Computed values

Li3MnSiO4(CO3) (No. 11) was studied in r²SCAN+U, where its total magnetization equals 0.00 μB per formula unit. FePBr8 (No. 216) was studied in GGA-PBE, where its net magnetic moment equals 0.00 μB per formula unit. strontium thallium arsenide (Sr3TlAs3) (No. 8) was studied in r²SCAN, where its total magnetic moment equals 0.00 μB per formula unit. Within GGA-PBEsol, MoGeO4 (No. 113) (remark: other calculations of this phase find no net moment) is found to have a magnetic moment of 1.40 μB per formula unit. Within r²SCAN+U, Li7Fe5O12 (C2) is found to have a total spin moment of 0.00 μB/formula unit. MoVN2 (P4/mmm) was studied in LDA (remark: doubtful), where its total spin moment per formula unit equals 0.00 μB. Within r²SCAN+rVV10, thorium beryllium silicide (ThBeSi) (No. 129) is found to have a net moment of 0.00 μB/formula unit. Within r²SCAN, strontium silver chromium telluride (SrAgCrTe3) (No. 11) (remark: other calculations of this phase find no net moment) is found to have a total magnetic moment of 3.0 μB per formula unit.